| Crystal | Space group | Functional | Result |
|---|---|---|---|
| MgPtF6 | R-3 | r²SCAN | unit cell volume (hexagonal axes) 294.2 Å³; number of atoms in the cell 24; volume per atom 12.26 Å³ |
| MgHgZn3Se5 | R3m | HSE | unit cell volume (hexagonal axes, 30 atoms) 750.6 Å³ |